According to r²SCAN, tetragonal Sc-Zn-Bi compound Sc5Zn2Bi in I4/mcm has a net magnetic moment μ of 0.00 μB per atom.
According to r²SCAN, monoclinic CuZn(SeO3)2 in P21/c has a net magnetic moment μ of 0.10 μB per atom.
According to r²SCAN, Sc2ZrPt in Cmcm has a net magnetic moment μ of 0.12 μB per atom.
At the r²SCAN level, trigonal Mn-Fe-Co compound MnFe2Co3 in P-3m1 shows a net magnetic moment μ of 2.33 μB per atom.
According to r2SCAN+U, trigonal sodium magnesium iron fluoride NaMgFeF6 in P321 has a net magnetic moment μ of 0.56 μB per atom.
According to r2SCAN+rVV10, Rb2NiVS4 in Fddd has a net magnetic moment μ of 0.00 μB per atom.
According to r2SCAN+U+rVV10, Cs2FeCl5 in P21/c has a net magnetic moment μ of 0.00 μB per atom.
According to PBEsol+SOC, the trigonal U2PN2 (10-11) surface in P-3m1 (8.7 Å thick) (remark: doubtful) has a net magnetic moment μ of 0.40 μB per atom.